Calculated properties

1. Nb5SeS4 (space group P-6m2, no. 187): PBEsol calculated band-gap energy 0.0 eV
2. β-Si3N4 (space group P63/m, no. 176), nearest-neighbor O_N–v_N pair: r²SCAN (2+/0) level relative to the valence band maximum 1.37 eV, (0/1-) level relative to the valence band maximum 3.40 eV
3. C28H32N6 (space group P-1, no. 2): r2SCAN+rVV10 electron density-of-states effective mass 7.4 m₀, conduction band effective density of states Nc at 300 K 5.1e+20 cm^-3, gap to the next-higher conduction band 0.00 eV, effective mass of a hole (m*h) 39 m₀, hole density-of-states effective mass 15 m₀, effective density of states for holes at T = 300 K 1.5e+21 cm^-3
4. Sc6O (scandium oxide) (space group P-31m, no. 162), ε_[0001] = -1.5%, uniaxial: HSE06 softest optical mode frequency at q = 0 (negative if unstable) 148.6 cm-1